{"formula": "BaPd₃As₄", "sg": "#191", "xc": "r²SCAN", "cell volume [Å³]": 201.4, "number of atoms in the cell": 8}
{"formula": "ZnGa₁₉Nb₄PO₄₀", "sg": "#1", "xc": "r²SCAN", "cell volume (Z = 1) [Å³]": 730.6, "volume per atom [Å³]": 11.24}
{"formula": "Mg₆Zn₂GaN", "sg": "#123", "xc": "r²SCAN", "cell volume (Z = 1) [Å³]": 201.2}
{"formula": "FeSi-type MnSi", "xc": "GGA-PBE", "cell volume [Å³]": 92.15, "number of atoms in the cell": 8, "volume per atom [Å³]": 11.52}
{"formula": "PdSeS", "sg": "#14", "xc": "r2SCAN+rVV10", "cell volume [Å³]": 248.0, "number of atoms in the cell": 12, "volume per atom [Å³]": 20.67}
{"formula": "Si₂CGe", "sg": "#8", "xc": "GGA-PBE", "cell volume [Å³]": 244.3, "number of formula units Z": 4}
{"formula": "Ge₃C₃Sb₂", "sg": "#164", "xc": "r2SCAN+rVV10", "cell volume (16 atoms) [Å³]": 356.8, "volume per atom [Å³]": 22.30}
{"formula": "Hf₄NbVSe₆Te₆", "sg": "#1", "xc": "r2SCAN+rVV10", "cell volume [Å³]": 489.9, "number of formula units Z": 1}
{"formula": "CaPt2Ga2", "sg": "I4/mmm", "xc": "GGA-PBEsol", "cell volume [Å³]": 187.0, "number of formula units Z": 2}
{"formula": "W₂O₂I₅Br₃", "sg": "#1", "xc": "rVV10", "cell volume [Å³]": 357.1, "number of formula units Z": 1}
{"formula": "AlB2N3", "sg": "Cc", "xc": "GGA-PBEsol", "cell volume (Z = 4) [Å³]": 214.0}
{"formula": "TiNbCuAl3", "sg": "R3m", "xc": "r2SCAN+D3(BJ)-ATM", "cell volume (hexagonal axes) [Å³]": 267.9, "number of atoms in the cell": 18, "volume per atom [Å³]": 14.89}
{"formula": "Cs₃SnGe₂Br₉", "sg": "#164", "xc": "r2SCAN+rVV10", "cell volume [Å³]": 522.2, "number of formula units Z": 1, "volume per atom [Å³]": 34.81}
{"formula": "Cu₂MnSnSe₄", "sg": "#38", "xc": "GGA-PBE", "cell volume (16 atoms) [Å³]": 389.0}
{"formula": "rock-salt HfN", "xc": "LDA", "cell volume (Z = 4) [Å³]": 89.04}
{"formula": "CaCoB", "sg": "#129", "xc": "r²SCAN", "cell volume (6 atoms) [Å³]": 102.9}
{"formula": "Ti₂Pt₃Rh₃", "sg": "#166", "xc": "PET-OMat-S (machine-learned potential)", "cell volume (hexagonal axes, Z = 3) [Å³]": 353.5, "volume per atom [Å³]": 14.73}
{"formula": "K₃Ni₂F₈", "sg": "#38", "xc": "r2SCAN+U", "cell volume (104 atoms) [Å³]": 1447}
{"formula": "KNiP₃O₉", "sg": "#146", "xc": "GGA-PBE", "cell volume (hexagonal axes, Z = 3) [Å³]": 640.3}
{"formula": "LaAuGa₂", "sg": "#63", "xc": "r2SCAN+rVV10", "cell volume (Z = 4) [Å³]": 348.3}
{"formula": "Th(TeO₃)₂", "sg": "#14", "xc": "r²SCAN", "cell volume (Z = 4) [Å³]": 586.1}
{"formula": "K₂PtPb", "sg": "#63", "xc": "GGA-PBE", "cell volume (16 atoms) [Å³]": 551.0}
{"formula": "ScSbSe₂Te", "sg": "#8", "xc": "HSE06+D3", "cell volume [Å³]": 827.7, "number of formula units Z": 6, "volume per atom [Å³]": 27.59}
{"formula": "Lu2AuCu", "sg": "Pmc21", "xc": "PET-MAD-S 1.6 (machine-learned potential)", "cell volume [Å³]": 167.0, "number of atoms in the cell": 8}
{"formula": "Li2PdAg", "sg": "I4/mmm", "xc": "GGA-PBE", "cell volume (Z = 2) [Å³]": 117.8}
{"formula": "Sr₃Pt₈Ag", "sg": "#160", "xc": "r²SCAN", "cell volume (hexagonal axes) [Å³]": 690.8, "number of atoms in the cell": 36}
{"formula": "SrZnNiO₃", "sg": "#59", "xc": "r2SCAN+U", "cell volume (Z = 2) [Å³]": 142.9, "volume per atom [Å³]": 11.91}
{"formula": "Mo₃Ir", "sg": "#223", "xc": "r²SCAN", "cell volume [Å³]": 122.6, "number of atoms in the cell": 8, "volume per atom [Å³]": 15.33}
{"formula": "La₂Ni₃Th₂O₁₀", "sg": "#139", "xc": "r²SCAN", "cell volume [Å³]": 409.0, "number of formula units Z": 2}
{"formula": "VH₄O₂Br₂", "sg": "#12", "xc": "SevenNet-0 (machine-learned potential)", "remark": "not the ground state; doubtful: it relaxed to a cell whose proportions differ from the given one's by over 8%", "cell volume [Å³]": 285.8, "number of formula units Z": 2}
{"formula": "Sr₂PdAl", "sg": "#160", "xc": "PET-OMat-S (machine-learned potential)", "cell volume (hexagonal axes, Z = 3) [Å³]": 417.6}
{"formula": "Hf₂MgSi₂", "sg": "#71", "xc": "GGA-PBEsol", "cell volume [Å³]": 172.0, "number of formula units Z": 2}